Calculated properties

HfZrTiN₃ [P3m1]; PET-OMat-S (machine-learned potential); unit cell volume 67.06 Å³; number of atoms in the cell 6
HgCd₃S₄ [Cm]; Stillinger-Weber (force field); unit cell volume 398.6 Å³; number of atoms in the cell 16
Zr₃Pt₁₂Ga [P4/mmm]; r²SCAN; unit cell volume 255.0 Å³; number of formula units Z 1
MgSnO₃ [R3̄c]; MACE-MPA-0 (machine-learned potential); unit cell volume (hexagonal axes) 355.3 Å³; number of atoms in the cell 30
Y₂ScInN₄ [P4/mmm]; r²SCAN+D3(BJ); unit cell volume (8 atoms) 106.5 Å³
ZnNi₄O₅ [Immm]; r²SCAN+U; unit cell volume (20 atoms) 185.2 Å³
Li₃AlF₆ [P3̄1m]; r²SCAN+U; unit cell volume (20 atoms) 187.6 Å³; volume per atom 9.380 Å³
face-centered tetragonal In; WC; unit cell volume (2 atoms) 51.68 Å³; volume per atom 25.84 Å³
Mg₂WH₈ [I4̄2m]; r²SCANh; unit cell volume (22 atoms) 188.3 Å³; volume per atom 8.560 Å³
HfZrO₃S [Pmm2]; PBEsol; unit cell volume (Z = 1) 88.80 Å³
SbAs₃O₆ [P2₁3]; HSE06; unit cell volume 920.8 Å³; number of formula units Z 4
Ta6Fe7 [R3m]; r²SCAN; unit cell volume (hexagonal axes) 562.8 Å³; number of atoms in the cell 39